DFT results

formula; symmetry; method; result
LaTaO4; P21/c, No. 14; PBEsol; "unit cell volume 168.4 Å³; number of atoms in the cell 12"
Ti3MoCN3; Pmm2, No. 25; SevenNet-l3i5 (machine-learned potential); "unit cell volume 79.64 Å³; number of atoms in the cell 8"
CdZnO2; P3m1, No. 156; PBE; "unit cell volume 57.86 Å³; number of formula units Z 1"
Ba3Bi2RuO9; P-1; r2SCAN; unit cell volume (Z = 2) 470.4 Å³
Au3Li4; Immm, No. 71; PBEsol; "unit cell volume 204.8 Å³; number of formula units Z 2; volume per atom 14.63 Å³"
SrSO4; I41/a, No. 88; r2SCAN; "unit cell volume (24 atoms) 306.5 Å³; volume per atom 12.77 Å³"
FeNiIr2; I-4m2; r2SCAN; "unit cell volume 103.0 Å³; number of formula units Z 2"
Nb4Ir3Pt; P2/m; PBEsol; "unit cell volume 124.8 Å³; number of formula units Z 1; volume per atom 15.60 Å³"
Ba3Zn2P4; C2/m, No. 12; r2SCAN; "unit cell volume 466.4 Å³; number of atoms in the cell 18; volume per atom 25.91 Å³"
Ba9Pb16Zr8O25Se2S14; I4/mmm, No. 139; r2SCAN; "unit cell volume 3001 Å³; number of atoms in the cell 148"
SrAuSb; P63/mmc, No. 194; r2SCAN+rVV10; unit cell volume (Z = 2) 166.1 Å³
Pb4SnSe2Te3; R3m, No. 160; r2SCAN; "unit cell volume (hexagonal axes, 30 atoms) 963.8 Å³; volume per atom 32.13 Å³"
SrCaMoWO8; I-4, No. 82; PBE; "unit cell volume 342.5 Å³; number of atoms in the cell 24"
In2AlSb2As; Imm2, No. 44; PBEsol; "unit cell volume (Z = 2) 363.5 Å³; volume per atom 30.29 Å³"
Ta5NbB4; P4/m, No. 83; PBE; "unit cell volume 127.1 Å³; number of formula units Z 1"
Ta2W3Ge5Si5; Cm, No. 8; PBEsol; "unit cell volume 435.5 Å³; number of formula units Z 2; volume per atom 14.52 Å³"
Hf3Ge3N8; R3, No. 146; PET-MAD-S 1.6 (machine-learned potential); "unit cell volume (hexagonal axes) 556.9 Å³; number of atoms in the cell 42"
Ga(NO2)(NO3)4; I-4, No. 82; r2SCAN+rVV10; "unit cell volume (40 atoms) 480.8 Å³; volume per atom 12.02 Å³"
cubic Hf3N4; I-43d; r2SCAN; "unit cell volume (Z = 4) 301.8 Å³; volume per atom 10.78 Å³"
MoWO6; P4mm, No. 99; CHGNet 0.3.0 (machine-learned potential); "unit cell volume (8 atoms) 116.0 Å³; volume per atom 14.50 Å³"
Cd3Hg2Se5; I-4m2, No. 119; BLYP; "unit cell volume 647.4 Å³; number of atoms in the cell 20"
ZnGeClF3; Pmn21, No. 31; r2SCAN+D4; unit cell volume (Z = 2) 225.7 Å³
double perovskite Ba2CuWO6; -; PBEsol; unit cell volume (20 atoms) 264.8 Å³
LaYRu6B4; P6/mmm; r2SCAN; "unit cell volume 160.3 Å³; number of atoms in the cell 12; volume per atom 13.36 Å³"